Calculated properties

According to r2SCAN + spin-orbit coupling, electrons in NaGe3P3 (Pmc21) has a maximum PF/τ at 300 K of 18 ×10¹⁰ W/(m K² s), a maximum PF/τ at 600 K of 46 ×10¹⁰ W/(m K² s) and a maximum PF/τ at 900 K of 70 ×10¹⁰ W/(m K² s).

According to r2SCAN + spin-orbit coupling, conduction electrons in Zn4OF6 (P42/nmc) has a maximum PF/τ at 300 K of 2.6 ×10¹⁰ W/(m K² s), a maximum PF/τ at 600 K of 7.4 ×10¹⁰ W/(m K² s) and a maximum PF/τ at 900 K of 13 ×10¹⁰ W/(m K² s).

According to HSE06 + spin-orbit coupling, conduction electrons in NH4NaPO3F·H2O (Pc) has a maximum PF/τ at 300 K of 3.0 ×10¹⁰ W/(m K² s), a maximum PF/τ at 600 K of 8.4 ×10¹⁰ W/(m K² s) and a maximum PF/τ at 900 K of 15 ×10¹⁰ W/(m K² s).

According to r2SCAN + spin-orbit coupling, conduction electrons in Li12Na3CsGe4O16 (I4/m) has a maximum PF/τ at 300 K of 2.9 ×10¹⁰ W/(m K² s), a maximum PF/τ at 600 K of 8.0 ×10¹⁰ W/(m K² s) and a maximum PF/τ at 900 K of 15 ×10¹⁰ W/(m K² s).

At the r2SCAN + spin-orbit coupling level, conduction electrons in AgIn5Se8 (silver indium selenide) (P-42m) (remark: The undoped crystal's own electrons and holes change the coefficient by 10 μV/K or more up to 10¹⁸ per cm³ at 900 K, and the second set's often at heavier doping and lower temperature too. Those values hang on the gap, and on giving electrons and holes the same relaxation time. r2SCAN usually makes a gap too narrow. HSE06 gives these bands a gap of 1.18 eV) shows a maximum PF/τ at 300 K of 1.4 ×10¹⁰ W/(m K² s), a maximum PF/τ at 600 K of 3.8 ×10¹⁰ W/(m K² s) and a maximum PF/τ at 900 K of 6.9 ×10¹⁰ W/(m K² s).

At the r2SCAN + spin-orbit coupling level, hole carriers in ZnBeTe2 (zinc beryllium telluride) (Pmn21) shows a maximum PF/τ at 300 K of 3.7 ×10¹⁰ W/(m K² s), a maximum PF/τ at 600 K of 13 ×10¹⁰ W/(m K² s) and a maximum PF/τ at 900 K of 24 ×10¹⁰ W/(m K² s).

According to r2SCAN + spin-orbit coupling, hole carriers in AlSnSe (aluminum tin selenide) (R-3m) (remark: The undoped crystal's own electrons and holes change the coefficient by 10 μV/K or more up to 10²⁰ per cm³ at 300 K, up to 10²⁰ at 600 K and up to 10²¹ at 900 K, and the second set's often at heavier doping and lower temperature too. Those values, of which some even have their sign reversed, hang on the overlap, and on giving electrons and holes the same relaxation time. r2SCAN can close a real gap. HSE06 gives these bands no gap) has a maximum PF/τ at 900 K of 1.8 ×10¹⁰ W/(m K² s).

At the HSE06 + spin-orbit coupling level, conduction electrons in SnTe2S6 (C2/m) shows a maximum PF/τ at 300 K of 5.0 ×10¹⁰ W/(m K² s), a maximum PF/τ at 600 K of 17 ×10¹⁰ W/(m K² s) and a maximum PF/τ at 900 K of 31 ×10¹⁰ W/(m K² s).

At the r2SCAN + spin-orbit coupling level, electrons in Zn2GeSiP4 (I-4) shows a peak thermoelectric power factor per relaxation time at 300 K for a thermopower magnitude of 100 μV/K or more of 4.1 ×10¹⁰ W/(m K² s) and a peak thermoelectric power factor per relaxation time at 600 K for a thermopower magnitude of 100 μV/K or more of 27 ×10¹⁰ W/(m K² s).

According to r2SCAN + spin-orbit coupling, conduction electrons in alpha-AlNaH4 has a peak thermoelectric power factor per relaxation time at 300 K for a thermopower magnitude of 100 μV/K or more of 11 ×10¹⁰ W/(m K² s).

At the HSE06 + spin-orbit coupling level, hole carriers in BaY2ZnO5 (barium yttrium zinc oxide) (Pnma) shows a maximum PF/τ at 300 K of 13 ×10¹⁰ W/(m K² s), a maximum PF/τ at 600 K of 27 ×10¹⁰ W/(m K² s) and a maximum PF/τ at 900 K of 34 ×10¹⁰ W/(m K² s).

At the HSE06 + spin-orbit coupling level, conduction electrons in ScInS2 (scandium indium sulfide) (R-3m) shows a maximum PF/τ at 300 K of 11 ×10¹⁰ W/(m K² s), a maximum PF/τ at 600 K of 34 ×10¹⁰ W/(m K² s) and a maximum PF/τ at 900 K of 61 ×10¹⁰ W/(m K² s).